Simulation summary

Task: estimate the DFT-PBEsol result for NbVInC(10$\bar{1}$2) surface [P$\bar{3}$m1, trigonal].
Answer: γ$_{surf}$ 2.1 J m-2

Task: estimate the DFT-HSE06 result for interstitial Ge in type-II clathrate Ge [Fd-3m] (remark: further charges may be stable).
Answer: transition level ε(+2/0) measured from the VBM 1.18 eV and transition level ε(+2/0) measured down from the CBM 0.24 eV

Q: What does r2SCAN+rVV10 with HSE06 band edges give for I-43d Sc4C3(110) on R3m BaTiO3(11-20)?
A: The ΔE$_v$ (Sc$_4$C$_3$ relative to BaTiO$_3$) is 3.83 eV and the ΔE$_c$ (Sc$_4$C$_3$ relative to BaTiO$_3$) is 1.13 eV.

Task: estimate the DFT-PBEsol result for Mn2Co3Ni3 [P4mm] (remark: doubtful).
Answer: elastic stiffness c13 156.0 GPa, elastic stiffness c33 313.0 GPa, elastic stiffness c44 173.9 GPa, largest atomic spin magnetic moment 2.838 Bohr magnetons and Poisson's ratio (Hill) 0.246

Task: estimate the DFT-r2SCAN result for Hf$_2$TiPt$_9$ [P4/mmm, tetragonal].
Answer: V/N 16 Å^3/atom

Task: estimate the r2SCAN+rVV10 result for amorphous Si73Al15Na12 oxide (remark: a learned potential made the glass; the cells have voids).
Answer: harmonic phonon specific heat at 100 K 0.290 J g⁻¹ K⁻¹, harmonic phonon specific heat at 150 K 0.443 J g⁻¹ K⁻¹, harmonic phonon specific heat at 200 K 0.569 J g⁻¹ K⁻¹, harmonic phonon specific heat at 250 K 0.675 J g⁻¹ K⁻¹, harmonic phonon specific heat at 300 K 0.763 J g⁻¹ K⁻¹ and harmonic phonon specific heat at 400 K 0.896 J g⁻¹ K⁻¹

Task: estimate the DFT-r2SCAN result for ordered Ba$_{3.5}$Ca$_{0.5}$IrO$_6$(01$\bar{1}$2) surface [R32, rhombohedral] (terminated by 2 Ba (out of Ba$_3$Ca), with O beneath and, on the other side, terminated by BaCa (out of Ba$_3$Ca), with O and O beneath) (remark: The ionisation energy lies outside the usual range, so it may be wrong).
Answer: avg. surface energy γ$_s$ 1.09 J m-2 and isotropic part of the mean tensile surface stress 0.8 N/m

Q: What does DFT-r2SCAN give for Ba$_3$Sc$_2$O$_7$ [I4/mmm, tetragonal]?
A: The V/N is 16 Å^3/atom.

Task: estimate the DFT-r2SCAN result for Gd$_2$Ti$_3$Ge$_4$ [Pnma, orthorhombic].
Answer: total magnetic moment per atom 1.9 μB per atom

Task: estimate the DFT-r2SCAN result for HfMoGa [Imma, orthorhombic].
Answer: elastic constant C$_{11}$ 297 GPa, elastic constant C$_{12}$ 97.7 GPa, elastic constant C$_{13}$ 123 GPa, elastic constant C$_{22}$ 268 GPa, elastic constant C$_{23}$ 135 GPa and elastic constant C$_{33}$ 259 GPa

Q: What does r2SCAN+rVV10 give for Pm-3m TiIr3(100) on F-43m GaSb(100) (remark: this method failed a lab check: work of separation)?
A: The work of separation is 3.42 J m-2.

Q: What does DFT-r2SCAN give for La$_2$Ir$_5$Cu$_5$ [Pmmm, orthorhombic]?
A: The g(E$_F$) is 0.56 per eV per atom.

Q: What does DFT-r2SCAN give for Mo$_3$Mn$_8$Si$_8$ [Pnma, orthorhombic]?
A: The g(E$_F$) is 0.36 per eV per atom.

Q: What does MS1 give for CoIr$_2$In$_3$ [P$\bar{3}$m1, trigonal] (on the lattice of CoNi2In3)?
A: The total magnetic moment per atom is 0.2 μB per atom.

Task: estimate the r2SCAN shifted to the HSE06 gap result for ZnSiP [C2/m, monoclinic].
Answer: long-wavelength index of refraction 3.28, electronic dielectric constant 10.8, refractive index at a wavelength of 589 nm 3.70, static electronic birefringence 0.427, Δn(589 nm) 0.734 and photon energy hν at the 1 per micron onset of direct absorption 1.41 eV

Q: What does r2SCAN+rVV10 give for Rb$_3$Np$_2$PuSe$_6$ [C2/m, monoclinic]?
A: The saturation magnetization is 0.40 T.